AsCaFO4Zn (No. 15), hole-type charge carriers / HSE06+SOC / Seebeck coefficient S at T = 600 K and doping concentration 1e+18 cm⁻³: 782 μV K⁻¹ / Seebeck coefficient S at T = 600 K and doping concentration 1e+19 cm⁻³: 584 μV K⁻¹ / Seebeck coefficient S at T = 600 K and doping concentration 1e+20 cm⁻³: 386 μV K⁻¹ / Seebeck coefficient S at T = 600 K and doping concentration 1e+21 cm⁻³: 192 μV K⁻¹
Zn2GeSiAs4 (I-4), electrons / HSE06+SOC / Seebeck coefficient S at T = 600 K and doping concentration 1e+18 cm⁻³: -473 μV K⁻¹ / Seebeck coefficient S at T = 600 K and doping concentration 1e+19 cm⁻³: -284 μV K⁻¹ / Seebeck coefficient S at T = 600 K and doping concentration 1e+20 cm⁻³: -142 μV K⁻¹ / Seebeck coefficient S at T = 600 K and doping concentration 1e+21 cm⁻³: -72 μV K⁻¹
HoPdBi (F-43m), holes / DFT-HSE06 / Seebeck coefficient S at T = 600 K and doping concentration 1e+18 cm⁻³: 88 μV K⁻¹ / Seebeck coefficient S at T = 600 K and doping concentration 1e+19 cm⁻³: 225 μV K⁻¹ / Seebeck coefficient S at T = 600 K and doping concentration 1e+20 cm⁻³: 120 μV K⁻¹
Sc2Te3 (No. 12), conduction electrons / r²SCAN+SOC (remark: The undoped crystal's own electrons and holes change the coefficient by 10 μV/K or more up to 10²⁰ per cm³ at 300 K, up to 10²⁰ at 600 K and up to 10²⁰ at 900 K, and the second set's often at heavier doping and lower temperature too. Those values hang on the overlap, and on giving electrons and holes the same relaxation time. r2SCAN can close a real gap. HSE06 gives these bands a gap of 0.22 eV) / Seebeck coefficient S at T = 600 K and doping concentration 1e+18 cm⁻³: -18 μV K⁻¹ / Seebeck coefficient S at T = 600 K and doping concentration 1e+19 cm⁻³: -34 μV K⁻¹ / Seebeck coefficient S at T = 600 K and doping concentration 1e+20 cm⁻³: -122 μV K⁻¹ / Seebeck coefficient S at T = 600 K and doping concentration 1e+21 cm⁻³: -61 μV K⁻¹